tetragonal GaCuNi₂Mn₂ (space group I4mm) by r2SCAN → conventional cell volume (Z = 4) 298.8 Å³
tetragonal Ga₂CuAgSe₄ (space group I4̄) by PET-MAD-S 1.6 (machine-learned potential) → unit cell volume (Z = 2) 373.7 Å³
rhombohedral AgNi₈Sc₃ (space group R3m) by r2SCAN → conventional cell volume (hexagonal axes, 36 atoms) 473.8 Å³
tetragonal Be₂Co₂Si (space group I4/mmm) by r2SCAN → cell volume 91.00 Å³, number of formula units Z 2
cubic Zn₇Y₁₆CaS₃₂ (space group P4̄3m) by r2SCANh → unit cell volume (56 atoms) 1344 Å³, volume per atom 24.00 Å³
brookite TiO2 (space group Pbca) by PBEsol → volume of the unit cell 255.7 Å³, number of atoms in the cell 24, volume per atom 10.65 Å³
triclinic SnTiCa₂Si₂O₁₀ (space group P1̄) by r2SCAN+rVV10 → unit cell volume 187.8 Å³, number of atoms in the cell 16
trigonal Mn₂N (space group P3̄1m) by PBEsol → unit cell volume (9 atoms) 82.99 Å³
Nd2O3 (space group C2/m) by PBEsol → volume of the unit cell (Z = 2) 145.3 Å³
rhombohedral MoTi₂Zr₂ (space group R3̄m) by r2SCAN → unit-cell volume (hexagonal axes) 288.0 Å³, number of atoms in the cell 15
Ti4FeRu5 (space group P4/mmm) by r2SCAN → unit cell volume (Z = 1) 141.9 Å³
WReSe4 (space group P-6m2) by PBE+D3(BJ) → cell volume V (6 atoms) 116.9 Å³
tetragonal FeMnSe₂ (space group I4̄2d) by HSE06 → cell volume (16 atoms) 397.0 Å³
CaLaCd2Si2 (space group Imm2) by HSE06 → unit cell volume (Z = 4) 585.6 Å³
α-quartz SiO2 (space group P3221) by PBE → unit-cell volume 120.4 Å³, number of atoms in the cell 9
hexagonal Fe₃TaB₂ (space group P6/mmm) by PBE → unit-cell volume 60.00 Å³, number of formula units Z 1, volume per atom 10.00 Å³